First-principles data

PBEsol run on FrCsPtH2 in P4/nmm, 4 + 4 superlattice (remark: doubtful) finished: directional harmonic mean hole mass ⟨1/m_h*⟩⁻¹ = 1.101 m0
r2SCAN run on CuPt-ordered Ga2PAs, at 1 GPa finished: directional harmonic mean hole mass ⟨1/m_h*⟩⁻¹ = 0.180 m0
PBEsol run on TlGaF6 in R-3, using the InGaF6 cell parameters (remark: doubtful) finished: directional harmonic mean hole mass ⟨1/m_h*⟩⁻¹ = 2.751 m0
PBEsol+D3(BJ) run on CdZnS2 in Cm finished: directional harmonic mean hole mass ⟨1/m_h*⟩⁻¹ = 0.447 m0
r2SCAN run on ZnY2SiN4 in I-42m finished: directional harmonic mean hole mass ⟨1/m_h*⟩⁻¹ = 1.461 m0
r2SCAN run on SnGe2SiSeS7 in P1 finished: directional harmonic mean hole mass ⟨1/m_h*⟩⁻¹ = 1.190 m0, modulus of rigidity (Hill average) = 14.46 GPa, E_VRH = 35.61 GPa, enthalpy of mixing ΔH_mix from the P2 end members SnGe2SiSe8 and SnGe2SiS8 = 6.779 meV per atom, Hill-averaged Poisson ratio = 0.231, v_L (polycrystal) = 3.574 km s⁻¹
HLE16 run on Cs3SbO4 in Imm2 (remark: doubtful) finished: directional harmonic mean hole mass ⟨1/m_h*⟩⁻¹ = 7.199 m0
r2SCAN run on GaNbO4 in Cmmm finished: directional harmonic mean hole mass ⟨1/m_h*⟩⁻¹ = 1.746 m0, modulus of rigidity (Hill average) = 105.8 GPa, E_VRH = 272.2 GPa, Hill-averaged Poisson ratio = 0.287, v_L (polycrystal) = 7.833 km s⁻¹
optB88-vdW+U+SOC run on xenotime-type gadolinium arsenate (remark: doubtful) finished: directional harmonic mean hole mass ⟨1/m_h*⟩⁻¹ = 3.390 m0
r2SCAN run on Cu4Lu4Se7S in Imm2 finished: directional harmonic mean hole mass ⟨1/m_h*⟩⁻¹ = 1.269 m0
r2SCAN run on Cd3HgZnS5 in R3m finished: directional harmonic mean hole mass ⟨1/m_h*⟩⁻¹ = 0.351 m0
r2SCAN+rVV10 run on SnO (tin monoxide) in I4/m finished: directional harmonic mean hole mass ⟨1/m_h*⟩⁻¹ = 0.907 m0